Ba₂MgO₃ in C2/c
functional: HSE06
high-frequency dielectric constant ε∞: 3.54
real part of the refractive index: 1.88
birefringence δ: 0.020
sub-bandgap reflectance: 0.094
electronic polarizability: 11.6 Å³ per formula unit